Sc2Fe3Cu (space group #194) was studied in DFT-r2SCAN, where its interband ε2 (3 eV) equals 14 and its interband ε2 (5 eV) equals 7.7.
Within DFT-HSE06, BaAl2Ti2O8 (space group P-3) is found to have a volume of 16.4 Å³/atom.
A hydrogen interstitial in cubic indium(III) nitride (under the most favorable growth conditions for the defect) was studied in r²SCAN with HSE06 band edges, where its formation energy with Fermi level at valence band top (charge +1) equals -0.11 eV and its formation energy with Fermi level at valence band top (charge 0) equals 0.35 eV.
Within r²SCAN+rVV10 with HSE06 band edges, a Ni3Sn4(001) [C2/m]/PdSe2(001) [Pbca] Schottky contact (remark: this method failed a lab check: a barrier's change between two metals on one substrate) is found to have a hole barrier of 0.332 eV.
Within GW (G0W0 from r²SCAN), Al2AsP (space group #122) is found to have a theoretical least direct gap of 2.52 eV, a quasiparticle weight at valence top of 0.78, a quasiparticle weight at conduction bottom of 0.80, a theoretical band gap with spin-orbit coupling of 2.47 eV and a theoretical least direct gap with spin-orbit coupling of 2.47 eV.
Within r²SCAN+rVV10 with HSE06 band edges, a sulfur substitutional on oxygen in C6H3Cl2OTl (space group #14) (assuming phase equilibrium with the bulk decomposition products) (remark: Its formation energy is below zero at every Fermi level, so either the crystal takes up this defect in bulk, or a competing phase that would limit it isn't listed) is found to have a formation energy with Fermi level in mid gap of -0.23 eV.
Within r²SCAN+U, RbAc2CoO5 (space group #127) is found to have a site moments (Co) of 1.74 μB.
Within PBEsol+DMFT, MnPd (space group #123) (P = 3 GPa) (remark: not the ground state) is found to have a largest lasting moment of a d shell in the paramagnet of 3.907 μB and a largest instantaneous moment of a d shell of 3.997 μB.